Q: What does r²SCAN+U give for Li$_4$CoO$_4$ (No. 2)?
A: The hull distance is 54 meV atom⁻¹ and the D$_{calc}$ is 2.85 g/cm3.

Task: estimate the r²SCAN+rVV10 result for Na$_2$CeSn$_3$Se$_6$ (No. 12).
Answer: hull distance 45 meV atom⁻¹, cohesion energy 3.81 eV/atom, D$_{calc}$ 5.29 g/cm3 and heat of formation with spin-orbit effects included -1.036 eV/atom

Task: estimate the r²SCAN+rVV10 result for C$_9$H$_{15}$F$_6$N$_3$O$_3$PRe (No. 4).
Answer: hull distance 167 meV atom⁻¹, cohesion energy 4.63 eV/atom, D$_{calc}$ 2.50 g/cm3 and heat of formation with spin-orbit effects included -0.831 eV/atom

Task: estimate the r2SCAN result for Na$_6$OsO$_6$ (No. 148).
Answer: hull distance 0.0 meV atom⁻¹, cohesion energy 3.99 eV/atom, D$_{calc}$ 4.26 g/cm3 and heat of formation with spin-orbit effects included -1.558 eV/atom

Task: estimate the r2SCAN result for Fe$_2$Ge$_3$ (No. 54).
Answer: hull distance 144 meV atom⁻¹, cohesion energy 4.09 eV/atom and D$_{calc}$ 7.82 g/cm3

Task: estimate the r²SCAN+rVV10 result for Ca$_6$RuTe$_2$ (No. 189).
Answer: hull distance 118 meV atom⁻¹, cohesion energy 3.52 eV/atom, D$_{calc}$ 3.74 g/cm3 and heat of formation with spin-orbit effects included -0.734 eV/atom

Task: estimate the r2SCAN result for Cu$_4$Mg$_2$V$_6$O$_{21}$ (No. 1).
Answer: hull distance 6 meV atom⁻¹, cohesion energy 5.41 eV/atom and D$_{calc}$ 3.57 g/cm3

Task: estimate the r²SCAN+rVV10 result for Na$_2$TlTbCl$_6$ (No. 146) (remark: 4f levels left out).
Answer: hull distance 39 meV atom⁻¹, D$_{calc}$ 3.73 g/cm3 and heat of formation with spin-orbit effects included -2.155 eV/atom

Q: What does r2SCAN give for Cs(BF$_4$)$_2$ (No. 12)?
A: The hull distance is 38 meV atom⁻¹, the cohesion energy is 4.66 eV/atom and the D$_{calc}$ is 2.81 g/cm3.

Q: What does r2SCAN give for Li5US5 (C2/m)?
A: The hull distance is 29 meV atom⁻¹, the cohesion energy is 4.10 eV/atom, the D$_{calc}$ is 3.26 g/cm3 and the heat of formation with spin-orbit effects included is -1.553 eV/atom.

Q: What does r²SCAN+rVV10 give for C$_7$H$_{13}$Cl$_2$Mo$_2$NO$_6$ (No. 2)?
A: The hull distance is 160 meV atom⁻¹, the cohesion energy is 4.60 eV/atom and the D$_{calc}$ is 2.36 g/cm3.

Q: What does r2SCAN give for double perovskite Sr$_2$YBiO$_6$?
A: The hull distance is 0.0 meV atom⁻¹, the cohesion energy is 5.37 eV/atom, the D$_{calc}$ is 6.37 g/cm3 and the heat of formation with spin-orbit effects included is -2.623 eV/atom.

Q: What does r2SCAN give for Tl$_3$F$_4$ (No. 166)?
A: The hull distance is 57 meV atom⁻¹, the cohesion energy is 3.29 eV/atom, the D$_{calc}$ is 6.99 g/cm3 and the heat of formation with spin-orbit effects included is -1.820 eV/atom.

Q: What does r2SCAN give for AmS2O9 (P-1)?
A: The hull distance is 71 meV atom⁻¹, the cohesion energy is 4.46 eV/atom, the D$_{calc}$ is 4.48 g/cm3 and the heat of formation with spin-orbit effects included is -1.690 eV/atom.

Task: estimate the r²SCAN+rVV10 result for NaNpBr$_4$ (No. 74).
Answer: hull distance 80 meV atom⁻¹, cohesion energy 3.82 eV/atom, D$_{calc}$ 4.67 g/cm3 and heat of formation with spin-orbit effects included -1.779 eV/atom

Q: What does r²SCAN+U give for CrTiO$_3$ (No. 1)?
A: The hull distance is 23 meV atom⁻¹ and the D$_{calc}$ is 4.79 g/cm3.

Q: What does r²SCAN+U give for La2ZnCrO6 (P-1)?
A: The hull distance is 21 meV atom⁻¹ and the D$_{calc}$ is 6.84 g/cm3.

Task: estimate the r²SCAN+rVV10 result for C12H12N4NiO4 (Fddd).
Answer: hull distance 154 meV atom⁻¹, cohesion energy 5.06 eV/atom and D$_{calc}$ 1.70 g/cm3

Q: What does r²SCAN+rVV10 give for zirconium triselenide (ZrSe$_3$) (No. 63)?
A: The hull distance is 6 meV atom⁻¹, the cohesion energy is 4.76 eV/atom and the D$_{calc}$ is 5.57 g/cm3.

Task: estimate the r²SCAN+rVV10 result for CsRbPb$_2$Sb$_2$ (No. 156).
Answer: hull distance 14 meV atom⁻¹, cohesion energy 2.66 eV/atom, D$_{calc}$ 5.91 g/cm3 and heat of formation with spin-orbit effects included -0.425 eV/atom

Task: estimate the r2SCAN result for CsNa3PbO4 (P-1).
Answer: hull distance 0.0 meV atom⁻¹, cohesion energy 3.44 eV/atom, D$_{calc}$ 4.84 g/cm3 and heat of formation with spin-orbit effects included -1.411 eV/atom

Q: What does r2SCAN give for NaBa$_4$Re$_3$O$_{12}$ (No. 229)?
A: The hull distance is 54 meV atom⁻¹, the cohesion energy is 5.70 eV/atom, the D$_{calc}$ is 8.14 g/cm3 and the heat of formation with spin-orbit effects included is -2.397 eV/atom.

Q: What does r2SCAN give for Rb2PdAuO4 (Amm2)?
A: The hull distance is 37 meV atom⁻¹, the cohesion energy is 3.46 eV/atom, the D$_{calc}$ is 5.21 g/cm3 and the heat of formation with spin-orbit effects included is -0.924 eV/atom.

Q: What does r²SCAN+rVV10 give for Cs$_2$Pb$_2$Cl$_5$F (No. 38)?
A: The hull distance is 35 meV atom⁻¹, the cohesion energy is 3.50 eV/atom, the D$_{calc}$ is 4.57 g/cm3 and the heat of formation with spin-orbit effects included is -1.917 eV/atom.